crystal; symmetry; theory; unit-cell volume [Å³]; number of formula units Z
tetragonal MnFe5Ga2N8; P-42m, no. 111; r2SCAN meta-GGA; 177.8; 1